Task: estimate the r2SCAN with HSE06 band edges result for interstitial O (O_i) in titanium tin oxide TiSn9O20 (space group #12) (at the allowed chemical potentials that minimize its formation energy).
Answer: formation energy with the Fermi level at midgap 3.32 eV

Q: What does r2SCAN+rVV10 with HSE06 band edges give for In vacancy in InAlAs2 (space group R3m) (in the growth that favours it most) (remark: further charges may be stable)?
A: The formation energy with the Fermi level at midgap is 2.50 eV.

Task: estimate the r2SCAN with HSE06 band edges result for Dy on Bi's site in AgBi2InS5 (space group Cmc21) (site 4a at 0 0.35 0.28, in the growth that favours it most) (remark: further charges may be stable).
Answer: formation energy with the Fermi level at midgap 0.59 eV

Q: What does r2SCAN with HSE06 band edges give for a missing S atom (V_S) in strontium gallium aluminum sulfide SrGaAlS4 (space group #125) (at the allowed chemical potentials that minimize its formation energy) (remark: further charges may be stable)?
A: The formation energy with the Fermi level at midgap is 1.78 eV.

Task: estimate the r2SCAN with HSE06 band edges result for a missing Ga atom (V_Ga) in CuGa3As2Se2 (space group #115) (Wyckoff position 1d (0, 0, 0.5), growth conditions most favorable for the defect).
Answer: formation energy with the Fermi level at midgap 2.20 eV

Q: What does r2SCAN+rVV10 with HSE06 band edges give for a missing Ba atom (V_Ba) in barium strontium arsenide Ba2SrAs4 (space group #43) (at the allowed chemical potentials that minimize its formation energy) (remark: further charges may be stable)?
A: The formation energy with the Fermi level at midgap is 2.03 eV.

Task: estimate the r2SCAN with HSE06 band edges result for a missing Sc atom (V_Sc) in scandium carbide Sc4C3 (space group #220) (at the allowed chemical potentials that minimize its formation energy).
Answer: formation energy with the Fermi level at midgap 2.63 eV

Task: estimate the r2SCAN with HSE06 band edges result for Sn on Ga's site in MgGa2SiN4 (space group I-42m) (in the growth that favours it most) (remark: further charges may be stable).
Answer: formation energy with the Fermi level at midgap 1.47 eV